First-principles data

Rh3Cu in R-3m was studied in HSE06 (remark: doubtful: it includes the strain energy of another functional's geometry), where its formation enthalpy equals 0.03 eV per atom.
SrLaAuS3 in P21/m, #11 was studied in r²SCAN+rVV10, where its hull distance equals 120 meV/atom, its cohesive energy E_c equals 5.00 eV per atom, its ρ_calc equals 5.77 g/cm³ and its formation enthalpy with spin-orbit coupling equals -1.798 eV per atom.
V2O5 in P21/c, #14 was studied in r²SCAN+rVV10, where its hole mass 32° off the ab-plane normal equals 2.6 m_0, its m_h* (32° from a) equals 10 m_0 and its m_h* (∥ b) equals 11 m_0.
ZnCoF5 in C2/c, #15 was studied in r²SCAN+U (remark: elastically unstable), where its C46 equals 13.6 GPa.
Hf3In3Al2 in P-62m, #189 was studied in r²SCAN, where its resistivity × MFP, worst axis equals 46.8 ×10⁻¹⁶ Ω m².
MgGa6GeAs8 in F-43m was studied in r²SCAN, where its ρ_calc equals 4.95 g/cm³, its energy relative to competing phases equals 40 meV/atom, its cohesive energy E_c equals 3.24 eV per atom and its density of states at the Fermi energy equals 0.01 per eV per atom.
Within r²SCAN, Cu3Au2Al in Cmmm is found to have a small-sphere absorption in water over the 400–700 nm range of 26 μm²/μm³ and a small-sphere absorption in water over the 700–1350 nm range of 1.8 μm²/μm³.
Within r²SCAN with HSE06 band edges, Li_i in β-YF3 (remark: further charges may be stable) is found to have a no-phonon line energy for hole trapping by the defect in charge state 0 of 9.05 eV, a Franck–Condon relaxation energy on hole trapping by the 0 charge state of 1.56 eV, a mean phonon energy ħω for hole capture at q = 0 of 47 meV, a lower-bound Huang-Rhys factor for capture of a hole by the defect with charge 0 of 33.4, a classical nonradiative hole-trapping barrier (defect charge 0 before capture) of 9.02 eV and a vertical emission energy for radiative hole capture by the 0 state of 7.50 eV.
Within PBEsol, Zr2VAuN in P4/mmm, #123 is found to have a cell parameter a of 4.471 Å, a unit cell dimension c of 3.863 Å, a ρ_calc of 9.556 g/cm³ and a mean NN distance of 2.258 Å.
Within r²SCAN, TaNbMn2Cr2 in Imm2 (on the lattice of TaNbV2Cr2) (remark: doubtful) is found to have a mean NN distance of 2.596 Å and an average of the 6 shortest interatomic distances from the Mn site of 2.488 Å.
LaNi2Zn2 in I4/mmm, #139 was studied in r²SCAN, where its real part ε_1 of the complex permittivity for 633 nm light equals -4.0 and its ε″(633 nm) equals 22.
CaAl2Ge2 in P-3m1, #164 was studied in r²SCAN, where its bulk-to-shear modulus ratio equals 1.34, its longitudinal elastic wave velocity (v_l) equals 5.89 km/s, its S-wave velocity V_S equals 3.61 km/s, its mean sound speed equals 3.98 km/s, its Debye temperature equals 426 K and its minimum lattice thermal conductivity κ_min equals 0.94 W/m-K.
Rb2U2VSe6 in C2/m, #12 was studied in r²SCAN+rVV10, where its U atomic magnetic moment μ(U) equals 2.13 μB and its V atomic magnetic moment μ(V) equals 2.36 μB.
Vac_O (q = 0) in K2NiF4-type Ca2GeO4 (O-rich chemical potential, lattice site 4c, frac. coords. [0, 0.5, 0]) was studied in r²SCAN, where its energy of formation equals 4.98 eV.
Within r²SCAN, La8IrSn2 in C2/m, #12 is found to have a magnetization of 0.023 T and a spin polarization P at the Fermi energy of 6 %.
Si5C3 in R3m was studied in PBEsol, where its lowest zone-centre optic mode frequency (negative when imaginary) equals 81.65 cm^-1.